{"compound": "orthorhombic SnSr₂P₂", "space_group": "Pnma", "method": "r²SCAN+rVV10", "density [g/cm3]": 3.95, "cohesion energy [eV/atom]": 3.85}
{"compound": "triclinic ScSrCl₅", "space_group": "P-1", "method": "r2SCAN", "density [g/cm3]": 2.55, "formation energy ΔE_cp relative to the most competing phases [meV/atom]": 34, "cohesion energy [eV/atom]": 4.34}